DD-r2SCANH gives Mg₆GeO₈ in Fm-3m, no. 225 ((001) plane strained biaxially by -1.6%) a calculated smallest direct gap of 8.178 eV.

DFT-HSE06 gives LaLuCu₂O₂Te₂ in P4mm, no. 99 a calculated smallest direct gap of 2.135 eV.